AlCuMg (space group Imma, #74); PET-OMAD-S (machine-learned potential); cell volume 185.6 Å³; number of atoms in the cell 12
Ag6Cu3AlIn2 (space group C2/m); r²SCAN; cell volume (Z = 2) 392.2 Å³
WFeLiO4 (space group P4_322, #95); PBE+U; cell volume (28 atoms) 332.4 Å³
Pt4Sb (space group I4/m, #87); r²SCAN; cell volume 164.4 Å³; number of formula units Z 2; volume per atom 16.44 Å³
BiNa3S4 (space group I-43m, #217); PBEsol+D3(BJ); cell volume (16 atoms) 338.5 Å³
Rb2PdF3I (space group Amm2); r²SCAN; cell volume (14 atoms) 329.3 Å³
Hf3SnO8 (space group P-1); r²SCAN; cell volume 279.1 Å³; number of formula units Z 2
PtTe (space group R-3m, #166); LDA; cell volume (hexagonal axes) 267.2 Å³; number of atoms in the cell 12
CrZr4CN4 (space group I4mm, #107); PBEsol; cell volume 231.0 Å³; number of atoms in the cell 20
SnGa2ZnP4 (space group Pmn2_1, #31); r²SCAN; cell volume (Z = 2) 342.2 Å³
Sn2Pd3Y (space group P6_3/mmc, #194); r²SCAN; cell volume 231.7 Å³; number of formula units Z 2; volume per atom 19.31 Å³
tetragonal WO3 (space group P4/ncc, #130); PET-OMat-S (machine-learned potential) (remark: doubtful); cell volume 229.6 Å³; number of atoms in the cell 16
AuCu3-type Al3U; B3LYP; cell volume 82.24 Å³; number of formula units Z 1
MnCo4Al2In (space group Pmmm); r²SCAN (remark: doubtful); cell volume (8 atoms) 99.94 Å³
La8Ge3I8 (space group P-3m1, #164); r²SCAN; cell volume (19 atoms) 767.8 Å³
MnKSb (space group P4/nmm, #129); PBE; cell volume (Z = 2) 175.7 Å³